Simulation summary

Crystal & Space group & Functional & Result \\
\hline
C15H17N5O & P-1, #2 & r²SCAN+rVV10 & m*_DOS (electrons) 6.5 m_e; effective DOS Nc (T = 300 K) 4.2e+20 cm^-3; ΔE to next CB 0.00 eV; hole effective mass 11 m_e; density of states effective mass of holes 8.6 m_e; hole effective density of states (Nv) at 300 K 6.3e+20 cm^-3 \\
Cs3KCu2Cl6 & P-3m1 & r²SCAN+rVV10 & m*_DOS (electrons) 0.56 m_e; effective DOS Nc (T = 300 K) 1.1e+19 cm^-3; ΔE to next CB 1.50 eV; hole effective mass 14 m_e; density of states effective mass of holes 23 m_e; hole effective density of states (Nv) at 300 K 2.8e+21 cm^-3 \\
RbNCl & P21/c, #14 & r²SCAN+rVV10 & m*_DOS (electrons) 10 m_e; effective DOS Nc (T = 300 K) 8.5e+20 cm^-3; ΔE to next CB 0.00 eV; hole effective mass 3.4 m_e; density of states effective mass of holes 7.9 m_e; hole effective density of states (Nv) at 300 K 5.5e+20 cm^-3 \\
Rb2HfSi3O9 & P63/m & r²SCAN & m*_DOS (electrons) 0.46 m_e; effective DOS Nc (T = 300 K) 7.8e+18 cm^-3; ΔE to next CB 0.82 eV; hole effective mass 5.8 m_e; density of states effective mass of holes 11 m_e; hole effective density of states (Nv) at 300 K 9.2e+20 cm^-3 \\
HgCoSe4C4N4 & I-4, #82 & r²SCAN & m*_DOS (electrons) 6.5 m_e; effective DOS Nc (T = 300 K) 4.2e+20 cm^-3; energy of the next same-spin conduction band above the lowest conduction band 0.02 eV; separation between Ec↑ and Ec↓ 0.55 eV; hole effective mass 4.6 m_e; density of states effective mass of holes 5.7 m_e \\
ordered Hf0.75Zr0.25O2 & I-42m, #121 & r²SCAN & m*_DOS (electrons) 1.4 m_e; effective DOS Nc (T = 300 K) 4e+19 cm^-3; ΔE to next CB 0.06 eV; hole effective mass 2.0 m_e; density of states effective mass of holes 8.1 m_e; hole effective density of states (Nv) at 300 K 5.8e+20 cm^-3 \\
Nd5As2O10Cl & C2/m, #12 & r²SCAN & m*_DOS (electrons) 0.80 m_e; effective DOS Nc (T = 300 K) 1.8e+19 cm^-3; ΔE to next CB 0.31 eV; hole effective mass 5.0 m_e; density of states effective mass of holes 7.6 m_e; hole effective density of states (Nv) at 300 K 5.3e+20 cm^-3 \\
Mn9P8O32 & P-1, #2 & r²SCAN+U & m*_DOS (electrons) 6.5 m_e; effective DOS Nc (T = 300 K) 4.2e+20 cm^-3; energy of the next same-spin conduction band above the lowest conduction band 0.50 eV; separation between Ec↑ and Ec↓ 0.64 eV; hole effective mass 44 m_e; density of states effective mass of holes 9.0 m_e \\
PdMgKCl6 & C2, #5 & r²SCAN+rVV10 & m*_DOS (electrons) 14 m_e; effective DOS Nc (T = 300 K) 1.3e+21 cm^-3; energy of the next same-spin conduction band above the lowest conduction band 0.13 eV; hole effective mass 11 m_e; density of states effective mass of holes 7.4 m_e; hole effective density of states (Nv) at 300 K 5e+20 cm^-3 \\
CeLaK2S4 & P2/m, #10 & r²SCAN+rVV10 & m*_DOS (electrons) 2.4 m_e; effective DOS Nc (T = 300 K) 9.2e+19 cm^-3; energy of the next same-spin conduction band above the lowest conduction band 0.01 eV; separation between Ec↑ and Ec↓ 0.09 eV; density of states effective mass of holes 16 m_e; hole effective density of states (Nv) at 300 K 1.6e+21 cm^-3 \\
Ni2RbSe3 & R-3m, #166 & r²SCAN & m*_DOS (electrons) 0.90 m_e; effective DOS Nc (T = 300 K) 2.1e+19 cm^-3; ΔE to next CB 0.36 eV; hole effective mass 2.2 m_e; density of states effective mass of holes 8.3 m_e; hole effective density of states (Nv) at 300 K 6e+20 cm^-3 \\
Sb2Se2BrCl & P3m1, #156 & r²SCAN+rVV10 & m*_DOS (electrons) 0.42 m_e; effective DOS Nc (T = 300 K) 6.7e+18 cm^-3; ΔE to next CB 0.28 eV; hole effective mass 1.0 m_e; density of states effective mass of holes 2.1 m_e; hole effective density of states (Nv) at 300 K 7.6e+19 cm^-3 \\
PbCu(SO4)(OH)2 & P21/m & r²SCAN+rVV10 & m*_DOS (electrons) 3.3 m_e; effective DOS Nc (T = 300 K) 1.5e+20 cm^-3; energy of the next same-spin conduction band above the lowest conduction band 0.00 eV; separation between Ec↑ and Ec↓ 1.79 eV; hole effective mass 2.6 m_e; density of states effective mass of holes 3.2 m_e \\
V2Tl3F7 & I4/mmm, #139 & r²SCAN+U & m*_DOS (electrons) 2.4 m_e; effective DOS Nc (T = 300 K) 9.4e+19 cm^-3; energy of the next same-spin conduction band above the lowest conduction band 0.00 eV; density of states effective mass of holes 49 m_e; hole effective density of states (Nv) at 300 K 8.6e+21 cm^-3; splitting between the top valence band and the next same-spin band 0.00 eV \\
HgAsP & P1, #1 & r²SCAN & m*_DOS (electrons) 0.63 m_e; effective DOS Nc (T = 300 K) 1.3e+19 cm^-3; ΔE to next CB 0.76 eV; hole effective mass 0.47 m_e; density of states effective mass of holes 1.2 m_e; hole effective density of states (Nv) at 300 K 3.2e+19 cm^-3 \\
Cm2Cl3 & C2/m & r²SCAN+rVV10 & m*_DOS (electrons) 12 m_e; effective DOS Nc (T = 300 K) 1.1e+21 cm^-3; energy of the next same-spin conduction band above the lowest conduction band 0.06 eV; hole effective mass 5.2 m_e; density of states effective mass of holes 6.2 m_e; hole effective density of states (Nv) at 300 K 3.9e+20 cm^-3 \\
Ba2BS6 & P21/c & r²SCAN+rVV10 & m*_DOS (electrons) 5.8 m_e; effective DOS Nc (T = 300 K) 3.5e+20 cm^-3; ΔE to next CB 0.00 eV; hole effective mass 5.6 m_e; density of states effective mass of holes 7.2 m_e; hole effective density of states (Nv) at 300 K 4.9e+20 cm^-3 \\
Na5ErMo4O16 & I41/a & r²SCAN & m*_DOS (electrons) 4.0 m_e; effective DOS Nc (T = 300 K) 2e+20 cm^-3; ΔE to next CB 0.04 eV; hole effective mass 13 m_e; density of states effective mass of holes 13 m_e; hole effective density of states (Nv) at 300 K 1.1e+21 cm^-3 \\
OsRb2Br4F2 & C2/m, #12 & r²SCAN+rVV10 & m*_DOS (electrons) 22 m_e; effective DOS Nc (T = 300 K) 2.5e+21 cm^-3; energy of the next same-spin conduction band above the lowest conduction band 0.00 eV; hole effective mass 2.3 m_e; density of states effective mass of holes 3.6 m_e; hole effective density of states (Nv) at 300 K 1.7e+20 cm^-3 \\
VAl2MgO6 & P1, #1 & r²SCAN+U & m*_DOS (electrons) 8.0 m_e; effective DOS Nc (T = 300 K) 5.7e+20 cm^-3; energy of the next same-spin conduction band above the lowest conduction band 0.09 eV; separation between Ec↑ and Ec↓ 0.77 eV; hole effective mass 13 m_e; density of states effective mass of holes 13 m_e \\
IrAgF6 & R-3, #148 & r²SCAN & m*_DOS (electrons) 12 m_e; effective DOS Nc (T = 300 K) 9.8e+20 cm^-3; energy of the next same-spin conduction band above the lowest conduction band 0.01 eV; hole effective mass 15 m_e; density of states effective mass of holes 17 m_e; hole effective density of states (Nv) at 300 K 1.7e+21 cm^-3 \\
Cr2FeBaO8 & P-1, #2 & r²SCAN+U & m*_DOS (electrons) 13 m_e; effective DOS Nc (T = 300 K) 1.2e+21 cm^-3; energy of the next same-spin conduction band above the lowest conduction band 0.00 eV; hole effective mass 19 m_e; density of states effective mass of holes 14 m_e; hole effective density of states (Nv) at 300 K 1.3e+21 cm^-3 \\
C5H5BF3NO & P-1, #2 & r²SCAN+rVV10 & m*_DOS (electrons) 4.2 m_e; effective DOS Nc (T = 300 K) 2.1e+20 cm^-3; ΔE to next CB 0.05 eV; hole effective mass 3.6 m_e; density of states effective mass of holes 6.6 m_e; hole effective density of states (Nv) at 300 K 4.2e+20 cm^-3 \\
VU2Na3Se6 & C2/m, #12 & r²SCAN & m*_DOS (electrons) 6.6 m_e; effective DOS Nc (T = 300 K) 4.2e+20 cm^-3; energy of the next same-spin conduction band above the lowest conduction band 0.42 eV; separation between Ec↑ and Ec↓ 0.80 eV; hole effective mass 3.6 m_e; density of states effective mass of holes 4.7 m_e \\